Within r2SCAN+D3(BJ)-ATM, the zirconium tantalum oxide ZrTa3O6 [R-3] (remark: doubtful: it includes the strain energy of another functional's geometry) is found to have a formation energy of -2.87 eV per atom.
Within r2SCAN with HSE06's shift, amorphous Zr58Al42 oxynitride with 6% N (remark: a learned potential made the glass) is found to have a calculated Tauc gap of 4.52 eV and a refractive index at 633 nm of 2.057.
the Ca-Ag-In-Ga compound Ca2Ag4InGa3 [P-4m2] was studied in r2SCAN, where its quadrupole coupling size (In) equals 125 MHz and its highest NQR line (In) equals 20.8 MHz.
Within r2SCAN, the La-Pt-Au compound La4Pt5Au2 [P2/m] is found to have an interband ε2 (3 eV) of 12 and an interband ε2 (5 eV) of 9.5.
Within HSE06, a vacancy–Ca defect pair (V_Y–Ca_Y) in bixbyite yttrium oxide (remark: the host may rearrange around Ca_Y–v_Y(-1)) is found to have a metastable transition level above valence band (-1/-2) of 2.27 eV and a metastable transition level below conduction band (-1/-2) of 3.39 eV.
Cr4Ti5Si3O20 [P1] was studied in r2SCAN+U, where its bulk modulus equals 158 GPa.
Within DD-RSH-CAM, the N vacancy in lithium aluminum nitride (Li3AlN2) [Ia-3] (site 8a at 0 0 0) is found to have a transition level above valence band (0/-1) of 5.14 eV and a transition level below conduction band (0/-1) of 0.02 eV.
Holes in Ca2AgSi3 [Fmmm] was studied in HSE06+SOC, where its Seebeck coefficient at 300 K (doping 1e+18 per cm³) equals -3 μV/K, its Seebeck coefficient at 300 K (doping 1e+19 per cm³) equals -3 μV/K, its Seebeck coefficient at 300 K (doping 1e+20 per cm³) equals -3 μV/K and its Seebeck coefficient at 300 K (doping 1e+21 per cm³) equals -3 μV/K.